First-principles data

formula	symmetry	system	theory	remark	result
tetragonal Ag$_{3}$InAl$_{2}$Te$_{6}$	I$\bar{4}$, tetragonal	(110)-oriented surface	HSE06, as a correction to r²SCAN+rVV10	-	surface ionisation energy calculated with HSE06 5.59 eV; surface hybrid-functional (HSE06) electron affinity at the most stable facet 3.75 eV
vacancy-ordered double perovskite K$_{2}$TiCl$_{6}$	-	(111)-oriented surface	HSE06, with the vacuum from r²SCAN+rVV10	-	surface ionisation energy calculated with HSE06 7.58 eV; surface hybrid-functional (HSE06) electron affinity at the most stable facet 4.19 eV
tetragonal Hg$_{4}$BeSe$_{5}$	I$\bar{4}$, tetragonal	(100)-oriented surface	HSE06, as a correction to r²SCAN+rVV10	-	surface ionisation energy calculated with HSE06 5.58 eV; surface hybrid-functional (HSE06) electron affinity at the most stable facet 4.96 eV
monoclinic BaPbI$_{4}$	C2/m, monoclinic	(100)-oriented surface	HSE06, as a correction to r²SCAN+rVV10	-	surface ionisation energy calculated with HSE06 6.79 eV; surface hybrid-functional (HSE06) electron affinity at the most stable facet 3.51 eV
LiCuAl2Se4	P2221	(101) surface	HSE06, as a correction to r²SCAN+rVV10	from the mean of two faces 0.9 eV apart; about 0.4 eV more on a face of like energy	surface ionisation energy calculated with HSE06 5.88 eV; surface HSE06 electron affinity 2.95 eV